Calculations on V4WFe5 (P4/mmm, #123) with DFT-r2SCAN yield a number of electrons in occupied 3d states per V atom of 3.9, an occupied V 3d band center relative to the Fermi level of -2.35 eV, a number of electrons in occupied 5d states per W atom of 5.1, an occupied W 5d band center relative to the Fermi level of -2.74 eV, a number of electrons in occupied 3d states per Fe atom of 6.7 and an occupied Fe 3d band center relative to the Fermi level of -2.97 eV.
Calculations on La5Ge3 (P6_3/mcm, #193) with DFT-r2SCAN yield a number of electrons in occupied 4p states per Ge atom of 3.0 and an occupied Ge 4p band center relative to the Fermi level of -1.65 eV.
Calculations on Sc3In3TiS8 (R-3m) with DFT-r2SCAN yield a number of electrons in occupied 3d states per Sc atom of 1.6, a number of electrons in occupied 5s states per In atom of 1.7, an occupied In 5s band center relative to the Fermi level of -3.67 eV, a number of electrons in occupied 5p states per In atom of 1.0, a number of electrons in occupied 3d states per Ti atom of 2.5 and an occupied Ti 3d band center relative to the Fermi level of -3.67 eV.
With DFT-r2SCAN, we obtain for SrNiPtGe2 (I-4m2) a number of electrons in occupied 4p states per Ge atom of 3.2 and an occupied Ge 4p band center relative to the Fermi level of -3.44 eV.